Computed values

According to r2SCAN+rVV10, Ba2Ag intermetallic (space group I4/mmm) has a cohesion energy of 2.70 eV atom⁻¹ and a ρ of 4.98 g cm⁻³.
At the r2SCAN meta-GGA level, Cu3(PO4)F3 (space group R3) shows an average on-site force constant of Cu of 229 N/m, an average on-site force constant of P of 926 N/m, an average on-site force constant of O of 328 N/m and an average on-site force constant of F of 134 N/m.
According to r2SCAN meta-GGA, SrPdTeO6 (space group P312) has a B/G ratio of 2.18, a longitudinal sound velocity of 5.57 km/s, a shear sound velocity of 2.97 km/s, a mean acoustic wave velocity of 3.32 km/s, a Debye characteristic temperature of 409 K and an amorphous limit of the lattice thermal conductivity of 1.1 W/(m·K).
At the r2SCAN with HSE06's shift level, a-Sb0.53Te0.26Se0.21 (remark: a learned potential made the glass) shows a real part of the refractive index at 1550 nm of 4.973.